Crystal & Symmetry & System & Functional & Remark & Result \\
\hline
monoclinic CdZnSe2 & Cm & Vac_Se, lattice site 2a (0.93 0 0.32), growth environment most favourable for its incorporation & r²SCAN+rVV10 with HSE06 band edges & further charges may be stable & formation energy with Fermi level in mid gap 1.75 eV \\
rhombohedral TaNb6Co6 & R-3m & - & DFT (r2SCAN) & without LO-TO splitting & highest zone-center phonon 306 cm-1 \\
hexagonal TaNb5Te6 & P-62m & - & MACE-MPA-0 (machine-learned potential) & doubtful: it relaxed to a cell whose proportions differ from the given one's by over 8% & formation energy -0.1 eV/atom \\
tetragonal Nb5GaB2 & I4/mcm & - & DFT (r2SCAN) & - & electrons per atom (filled shells, B 2p) 2.5; band centre from the Fermi level (filled shells, B 2p) -3.08 eV \\